| Formula | Functional | Fraction of atoms incorporated into the seed layer by exchange [%] |
|---|---|---|
| homoepitaxial growth of Rh on Rh(100) at 535 K with a flux of 0.1 ML s⁻¹ | PBE hop and exchange barriers with kinetic Monte Carlo | 0.0 |